SrTlLiO3 [P21/m] | r2SCAN | distance to the convex hull 27 meV atom⁻¹ | cohesive energy 4.17 eV atom⁻¹ | calculated density 6.91 g/cc | formation energy E_f calculated with spin–orbit coupling (SOC) -1.826 eV atom⁻¹
BiY2O2 [I4/mmm], uniaxial ε_[100] = +3.6%, ε⊥ = 0 | PBEsol (remark: doubtful) | strain energy 10.08 meV atom⁻¹